Computed values

compound & functional & remark & valence band offset (GaN relative to Mg$_{0.9}$Hf$_{0.1}$O$_{0.67}$N$_{0.29}$) [eV] \\
\hline
amorphous Mg0.9Hf0.1O0.67N0.29 on GaN & r2SCAN with hybrid band edges & a learned potential made the glass & 0.363 \\